{"formula": "Bi2 Na1 Pa1 S6", "sg": "R3", "xc": "r2SCAN+rVV10", "calculated minimum direct band gap with spin-orbit coupling [eV]": 1.29}
{"formula": "Cs1 F7 Hg2 Na2", "sg": "I4/mmm", "xc": "r²SCAN", "calculated minimum direct band gap with spin-orbit coupling [eV]": 3.23}
{"formula": "Cs1 O1 Tl1", "sg": "C2/m", "xc": "r2SCAN+rVV10", "calculated minimum direct band gap with spin-orbit coupling [eV]": 2.08}
{"formula": "F6 Mg1 Pb1 Zn1", "sg": "P-31c", "xc": "r²SCAN", "calculated minimum direct band gap with spin-orbit coupling [eV]": 4.89}
{"formula": "MgSn(PO4)2", "sg": "C2/m", "xc": "r²SCAN", "calculated minimum direct band gap with spin-orbit coupling [eV]": 3.85}
{"formula": "Hg2 S8 Sn3", "sg": "C2/m", "xc": "r2SCAN+rVV10", "calculated minimum direct band gap with spin-orbit coupling [eV]": 1.12}
{"formula": "Ag1 Ba1 F1 Te1", "sg": "P4/nmm", "xc": "r2SCAN+rVV10", "calculated minimum direct band gap with spin-orbit coupling [eV]": 1.89}
{"formula": "Rb3AuHCl", "sg": "P21/m", "xc": "r2SCAN+rVV10", "calculated minimum direct band gap with spin-orbit coupling [eV]": 2.55}